Computed values

Task: estimate the r2SCAN+rVV10 result for trigonal CsSnBiAs<sub>2</sub> (P3m1).
Answer: unit cell volume (Z = 1) 161.8 Å³

Task: estimate the r2SCAN+rVV10 result for hexagonal CsNbCl<sub>3</sub> (P6<sub>3</sub>/mmc).
Answer: unit cell volume 271.9 Å³ and number of atoms in the cell 10

Task: estimate the r²SCAN result for tetragonal TaNi<sub>2</sub>Al<sub>5</sub> (I4/mmm).
Answer: conventional cell volume (16 atoms) 219.7 Å³ and volume per atom 13.73 Å³

Q: What does r2SCAN+rVV10 give for C13H12ClN3O3 (Cc)?
A: The cell volume (Z = 4) is 1224 Å³.